DFT results

* SrTi₂Al₂₀ (Fd3̄m): DFT (r2SCAN) volume of the unit cell 3157 Å³, number of formula units Z 8